According to r²SCAN with spin-orbit coupling, LiTlO [P3m1] has a valley splitting of the valence edge in r2SCAN of 10 meV. At the r²SCAN with spin-orbit coupling level, rhombohedral TlHgF3 [R3c] shows a valley splitting of the valence edge in r2SCAN of 0.000 meV.